P-421m BaS3(001) on F-43m BeS(100) by r2SCAN+rVV10 => work of separation 1.25 J/m^2, shortest film–substrate distance 2.12 angstrom, interface dipole barrier -1.12 eV
CsPbF3(100) covered by TiN(100) by r2SCAN+rVV10 (remark: this method failed a lab check: work of separation) => work of separation 0.56 J/m^2
BaMg2P2(0001) covered by SiGe(110) by r2SCAN+rVV10 => work of separation 0.975 J/m^2, shortest film–substrate distance 2.36 angstrom, interface dipole barrier 1.97 eV
R-3m Bi(0001) on Fm-3m DyH2(111) by r2SCAN+rVV10 => work of separation 0.644 J/m^2, shortest film–substrate distance 2.84 angstrom, Φ(Bi) − Φ(DyH2) 0.928 eV
OsSb2(010) covered by CeO2(111) by r2SCAN+rVV10 => work of separation 0.53 J/m^2, shortest film–substrate distance 1.99 angstrom, interface dipole barrier -0.06 eV
YCuS2(101) covered by cubic ZnS(100), lattice match 2 by r2SCAN+rVV10 => work of separation 0.614 J/m^2, shortest film–substrate distance 2.17 angstrom, interface dipole barrier -0.0284 eV
Ti2AlC(0001) covered by RuO2(101) by r2SCAN+rVV10 => work of separation 5.88 J/m^2, shortest film–substrate distance 1.90 angstrom, Φ(RuO2) − Φ(Ti2AlC) 0.49 eV
InGaP2(112) [zincblende (110)] covered by NaF(100) by r2SCAN+rVV10 => work of separation 0.277 J/m^2, shortest film–substrate distance 2.02 angstrom, interface dipole barrier -1.69 eV
CdSnAs2(100) covered by CuGaO2(01-12) by r2SCAN+rVV10 => work of separation 0.538 J/m^2, shortest film–substrate distance 2.39 angstrom, interface dipole barrier -0.111 eV
AlGaN2(100) [wurtzite (11-20)] covered by NbRu(111) by r2SCAN+rVV10 (remark: this method failed a lab check: work of separation) => work of separation 3.58 J/m^2
Ba2ZrO4(001) covered by Al(100) by r2SCAN+rVV10 (remark: this method failed a lab check: work of separation) => work of separation 1.02 J/m^2
CaBr2(010) covered by LaGaO3(100) by r2SCAN+rVV10 => work of separation 0.857 J/m^2, shortest film–substrate distance 2.24 angstrom, interface dipole barrier -1.33 eV